Simulation summary

According to r²SCAN, Ba32Y15AgO48F16 (Cm) has a conventional cell volume of 4157 Å³ and a number of atoms in the cell of 224. According to MACE-MPA-0+D3(BJ) (machine-learned potential), monoclinic InSb3Se2Te4 (Cm) has a conventional cell volume of 591.8 Å³ and a number of formula units Z of 2. At the r²SCAN level, ScFeCo4 (F-43m) shows a cell volume V (24 atoms) of 303.4 Å³. According to HSE06, monoclinic AgAsCl6K (C2) has a unit cell volume (Z = 2) of 550.2 Å³. At the r²SCAN level, tetragonal Ru5Ta4Zn (P4/mmm) shows a unit cell volume (10 atoms) of 152.7 Å³ and a volume per atom of 15.27 Å³. According to PBEsol, tetragonal Fe3Mn2Ni3Pd2 (P4/mmm) has a volume of the unit cell (Z = 1) of 121.3 Å³. At the r²SCAN+U level, 6H-MnO3Sr shows a unit-cell volume of 341.7 Å³ and a number of formula units Z of 6. At the r²SCAN+rVV10 level, orthorhombic Ba2CuO3 (Immm) shows a cell volume of 201.7 Å³ and a number of formula units Z of 2. At the HSE06 level, monoclinic CaMo5O8 (P21/c) shows a cell volume V (56 atoms) of 635.0 Å³. According to r²SCAN, orthorhombic AcF4K (Pmn21) has a cell volume (12 atoms) of 210.8 Å³. According to r²SCAN+rVV10, cubic AgCl6Rb2Rh (Fm-3m) has a unit cell volume of 990.4 Å³ and a number of atoms in the cell of 40. According to PBE+U, orthorhombic NiO4RbV (Pnma) has a unit cell volume (Z = 4) of 533.1 Å³.